With r2SCAN+rVV10, we obtain for orthorhombic PdSe2 (T = 600 K) a phonon thermal conductivity (κ_ph) of 4.0 W m⁻¹ K⁻¹, a lattice thermal conductivity κ_pure of isotopically pure material of 4.1 W m⁻¹ K⁻¹, a lattice thermal conductivity κ_L for 100 nm grains of 3.1 W m⁻¹ K⁻¹, a phonon thermal diffusivity of 2.2 mm²/s, an isochoric volumetric heat capacity of 1.87 MJ/(m³ K) and a heat-capacity-weighted anharmonic linewidth-to-frequency ratio in percent of 2.1.
With r2SCAN meta-GGA, we obtain for Mg4NiPd3 in R-3m, no. 166 a L* value of 85, an a* value of -1, a yellowness (b*) of 12 and a C* value in CIELAB color space of 12.